Computed values

At the PBEsol level, Al₅In₂Sb₇ (#119) shows a polycrystalline transverse sound velocity of 2.364 km s⁻¹ and a θD^el of 250.5 K.
At the r²SCAN level, PtNi₃Y₄ (#25) shows an atomic volume of 20.7 Å³ per atom.
According to r2SCAN+rVV10, tetragonal BiOBr(001) with a cubic LiAlGe(100) overlayer has a work of separation W_sep of 0.27 J m-2 and a minimum interfacial distance of 2.70 Å.
At the r2SCAN+U level, 2H-AgCoO2 (P63/mmc) shows an oxygen electric field gradient (Vzz) of 2.40 ×10²¹ V/m², an electric field gradient asymmetry η at the oxygen nucleus of 0.00, an unsigned quadrupole coupling constant (QCC) of O of 1.48 MHz and a highest nuclear quadrupole resonance frequency of oxygen of 0.445 MHz.
At the r²SCAN level, Ga₈TlPd₁₆Zr₇ (#225) shows a volumetric mass density of 9.73 g/cc, an E_hull (compound itself excluded from the hull) of 83 meV atom⁻¹, a cohesive energy of the solid of 4.74 eV atom⁻¹ and a density of states at the Fermi level of 0.60 per eV per atom.
According to HSE06, the (Al_Y–Al_Y) defect complex in cubic Y₂O₃ (#206) (remark: the host may rearrange around Al_Y–Al_Y(+2)) has a net magnetic moment of the defect with charge +2 of 2 μ_B.
According to r²SCAN, Bi₂Sr₂O₂Se₃ (#12) (600 K) has a size of cubic forces relative to harmonic forces in per cent for classical thermal motion of 28, a four-phonon scattering as a percentage of all scattering of heat-carrying phonons of 22 and a wave-like tunneling share of κL in percent of 29.
According to SCAN, HfSn3S7Se (R3m) (-2.4% biaxial strain in the (0001) plane, other dimensions held) has an electron effective mass of 0.39 m0.
According to r²SCAN, Ru₂USi₂ (#139) has an unscreened free-carrier plasma energy ħω_p of 3.59 eV, an unscreened plasma energy (minimum over polarisation directions) of 3.15 eV, an energy of the lowest plasmon mode of 17.22 eV, a percentage of solar radiation absorbed by an opaque slab of 48 %, a fraction of daylight transmitted by a 10-nm-thick film of 22 % and a hyperbolic bandwidth of 0.00 eV.
At the r2SCAN+rVV10 level, PtSe₂ (#166) shows a first moment of the normalized platinum partial phonon density of states of 146 cm-1 and a first moment of the normalized selenium partial phonon density of states of 176 cm-1.
At the r2SCAN+U+rVV10 level, PdCuTlCl₅ (#15) shows a thallium electric field gradient (Vzz) of 13.0 ×10²¹ V/m², an electric field gradient asymmetry η at the thallium nucleus of 0.04, a copper electric field gradient (Vzz) of 1.54 ×10²¹ V/m², an electric field gradient asymmetry η at the copper nucleus of 0.71, an unsigned quadrupole coupling constant (QCC) of Cu of 8.19 MHz and a highest nuclear quadrupole resonance frequency of copper of 4.43 MHz.
At the r2SCAN+U level, NpUO₄ (#166) shows an energy above the hull (EAH) of 7 meV atom⁻¹ and a volumetric mass density of 11 g/cc.
At the r²SCAN level, Ag7PSe6 (P213) shows a P–Se nearest-neighbor distance of 2.22 Å and an Ag–Se nearest-neighbor distance of 2.51 Å.
At the r²SCAN level, Ni₄Co₃Zr₂ (#69) shows a saturation magnetization of 0.44 T and a degree of spin polarisation at the Fermi energy of -24 %.
At the r2SCAN+rVV10 level, Pu₂SbTe (#123) shows a saturation magnetization of 1.02 T and a degree of spin polarisation at the Fermi energy of 96 %.
At the r2SCAN+rVV10 level, RhGdI (#164) shows a gadolinium electric field gradient (Vzz) of -6.57 ×10²¹ V/m², an electric field gradient asymmetry η at the gadolinium nucleus of 0.01, an unsigned quadrupole coupling constant (QCC) of Gd of 202 MHz, a highest nuclear quadrupole resonance frequency of gadolinium of 101 MHz, a rhodium electric field gradient (Vzz) of 1.00 ×10²¹ V/m² and an electric field gradient asymmetry η at the rhodium nucleus of 0.17.
At the r²SCAN level, LuPd3 (Pm-3m) shows a cohesive energy of 5.08 eV atom⁻¹.
At the r2SCAN+rVV10 level, MgCaBaSbP (#36) (remark: without LO-TO splitting) shows a highest optical phonon frequency at Γ of 300 cm-1.
At the r2SCAN+rVV10 level, C28H26CuN4O10 (P-1) shows an energy above the hull (EAH) of 201 meV atom⁻¹, a cohesive energy of the solid of 5.08 eV atom⁻¹ and a volumetric mass density of 1.60 g/cc.
According to r2SCAN with spin–orbit coupling, (C₆H₄O₂)(C₆I₂F₄) (#2) has a spin splitting of the valence band of 0.00 meV, a spin-splitting parameter α of the valence band of 0.00 eV Å, a CB spin splitting of 0.00 meV and a spin-splitting coefficient αCB of 0.00 eV Å.
According to PET-OMAD-S+D3(BJ) (machine-learned potential), MgGa2SnN4 (I-42m) has a lowest zone-centre optic mode frequency (negative when imaginary) of 166.3 cm-1.
According to r²SCAN, a neutral Y vacancy in Y2Cr2C3 (C2/m) (Y-rich) has an energy of formation with atoms fixed at their unrelaxed positions of 4.65 eV and a change in net magnetic moment of 2.7 μ_B.
At the r2SCAN+U level, CsCrPuO6 (Imma) shows an ωp of 0.94 eV, a Fermi-surface rms average of vF of 3.06 ×10⁵ m/s, a ρ0λ product of 192 ×10⁻¹⁶ Ω m², a lowest plasma frequency ωp of 0.11 eV, a largest principal plasma frequency of 1.62 eV and a best-axis ρλ of 65.6 ×10⁻¹⁶ Ω m².
At the r²SCAN level, Ti4GaN2 (Cmcm) shows a 11 component of the elastic stiffness tensor in Voigt notation of 338 GPa, a 12 component of the elastic stiffness tensor in Voigt notation of 131 GPa, a 13 component of the elastic stiffness tensor in Voigt notation of 123 GPa, a 22 component of the elastic stiffness tensor in Voigt notation of 307 GPa, a 23 component of the elastic stiffness tensor in Voigt notation of 136 GPa and a 33 component of the elastic stiffness tensor in Voigt notation of 328 GPa.
At the r2SCAN+rVV10 level, NbSrK₅P₄ (#9) shows a Nb–P nearest-neighbor distance of 2.40 Å, a Sr–P nearest-neighbor distance of 3.09 Å and a K–P nearest-neighbor distance of 3.19 Å.
At the r2SCAN+rVV10 level, Y₆Ge₂As₃Te (#12) shows an Y–As nearest-neighbor distance of 2.83 Å, an Y–Ge nearest-neighbor distance of 2.92 Å and an Y–Te nearest-neighbor distance of 3.05 Å.
According to r²SCAN, Pd₃Ca₂O₈ (#12) has an ion-clamped dielectric constant of 6.23, an ionic dielectric constant of 4.39, a refractive index (RI) of 2.50, a birefringence magnitude of 0.621, a sub-gap reflectivity R of 0.183 and an electronic contribution to the polarizability of 25.1 Å³ per formula unit.
According to r2SCAN shifted to the HSE06 gap with spin–orbit coupling, UMgBa₂S₆ (#14) has a calculated absorption edge offset above Eg of 0.10 eV, a direct absorption onset at α = 10 μm⁻¹ of 2.63 eV, an α_direct at λ = 589 nm of 4.5 per μm and an ideal solar cell efficiency for a 0.5 μm thick absorber with direct absorption only of 21.6 %.
According to r²SCAN, a ZnNbZr₂(101) slab (#123) (terminated by half a layer of Nb over Zr) has an outward relaxation of surface Nb atoms relative to the slab center of -0.33 Å.
According to r²SCAN, CrZrAs (#189) has a magnetic moment of 0.84 μ_B/atom.
According to r2SCAN+rVV10, C₆H₁₈N₂O₆S₂Zn (#15) has an electron DOS mass mde of 5.1 m0, a Nc at 300 K of 2.9e+20 cm^-3, an energy distance from the lowest conduction band to the next of 0.00 eV, a hole mass of 31 m0, a hole density-of-states effective mass of 16 m0 and an effective density of states in the valence band at 300 K of 1.6e+21 cm^-3.
At the r²SCAN level, Mn₄LaGe₆ (#8) shows a 5d-projected electron count per La site in the occupied bands of 2.2, a lanthanum 5d band centre (filled states only, Fermi level at zero) of -2.89 eV, a 4f-projected electron count per La site in the occupied bands of 0.2, a lanthanum 4f band centre (filled states only, Fermi level at zero) of -1.54 eV, a 3d-projected electron count per Mn site in the occupied bands of 5.7 and a manganese 3d band centre (filled states only, Fermi level at zero) of -2.71 eV.